Computed values

DFT-r2SCAN run on Zr4Al2S (C2/m) finished: net magnetic moment per formula unit = 0.00 μB
r2SCAN+rVV10 run on Ag₃CuBr₆ (P2₁/c, #14) finished: net magnetic moment per formula unit = 0.95 μB
DFT-r2SCAN run on MnSe (P4/nmm) finished: net magnetic moment per formula unit = 0.00 μB
DFT-r2SCAN run on Rb3Ca(AsO4)2 (C2/m) finished: net magnetic moment per formula unit = 1.00 μB
DFT-PBEsol run on Mn6NaZnN2 (P4/mmm) (remark: another spin order may be lower) finished: net magnetic moment per formula unit = 9.58 μB
DFT-r2SCAN run on CaY₇SbSi₃O₂₀ (P1, #1) finished: net magnetic moment per formula unit = 0.00 μB
AM05+U run on delafossite copper scandium oxide (R-3m, #166) (remark: other calculations of this phase find no net moment) finished: net magnetic moment per formula unit = 1.11 μB
r2SCAN+rVV10 run on Ge₃As₂Se₆ (R-3m, #166) finished: net magnetic moment per formula unit = 0.00 μB
DFT-r2SCAN run on RbAcRhO3 (C2/m) finished: net magnetic moment per formula unit = 0.00 μB
DFT-r2SCAN run on NiInC (P-1) finished: net magnetic moment per formula unit = 0.00 μB
DFT-r2SCAN run on Al₃O₃N (R-3m, #166) finished: net magnetic moment per formula unit = 0.00 μB
DFT-r2SCAN run on K₂NiAs₂O₇ (P2₁2₁2, #18) (remark: another spin order may be lower) finished: net magnetic moment per formula unit = 2.00 μB